Simulation summary

tetragonal zinc orthotitanate, fluorine dopant on an oxygen site, site 8d at 0.02 0.26 0.25 by r²SCAN with HSE06 band edges (remark: further charges may be stable) -> zero-phonon energy for hole capture at a centre of charge 0 3.54 eV, reorganization energy for hole capture by the q = 0 defect 0.83 eV, mean phonon energy ħω for hole capture at q = 0 67 meV, lower bound on the Huang–Rhys factor S for hole capture in charge state 0 12.3, classical hole capture barrier from the configuration coordinate diagram (initial charge 0) 2.23 eV, peak emission energy Eem for hole capture at charge 0 (if radiative) 2.71 eV
Ga2TeSe2 (Cc, #9), (010) surface plane by r²SCAN+rVV10 -> surface energy per unit area 0.47 J m-2
Y2ZrN2 (Immm, #71) by r²SCAN -> net spin moment 0.00 μ_B/atom
Ra2SiSb4 (I-42d), temperature: 300, bands: hse06, carriers: electrons, doping: 19 by AMSET without the carriers' screening of phonons (r²SCAN's bands fitted to HSE06's, with spin-orbit coupling) -> thermoelectric power from AMSET for 10¹⁹ electrons/cm³ at 300 K -288 μV K⁻¹, AMSET-calculated power factor (PF) at 300 K, maximised over electron concentration 9.3 μW/(cm K²), AMSET power factor at 300 K and optimal electron doping along the most favourable axis 10.5 μW/(cm K²), n-type power factor anisotropy at 300 K (AMSET, best-axis peak over worst-axis value at the same doping) 1.4, peak n-type ZT at 300 K with an assumed lattice thermal conductivity 0.19
CoIr5Al6 (Cmmm, #65) by r²SCAN -> N(EF) with SOC 0.18 per eV per atom, E_coh (SOC) 5.79 eV/atom
BaRh2Ge4S6 (Pbca, #61), nitrogen dopant on a sulfur site, site 8c at 0.01 0.11 0.96, in the growth that favours it most by r²SCAN with HSE06 band edges (remark: further charges may be stable) -> defect formation energy at the valence band maximum (q = +1) 2.88 eV, defect formation energy at the valence band maximum (q = 0) 2.66 eV, defect formation energy at the valence band maximum (q = -1) 2.84 eV
Ba2CoSbO6 (I4/mmm, #139), at 300 K by r²SCAN+U -> median phonon mean free path for heat conduction 23 nm, median vg of heat-carrying phonons 3.2 km s⁻¹, median phonon lifetime (heat-carrying modes) 6.5 ps
CaMgAu4Zn2 (R-3m, #166) by r²SCAN -> per-atom electron population of the occupied Au(5d) states 9.8, centre of gravity of the occupied Au 5d states with respect to the Fermi energy -4.86 eV, per-atom electron population of the occupied Zn(3d) states 10, centre of gravity of the occupied Zn 3d states with respect to the Fermi energy -7.62 eV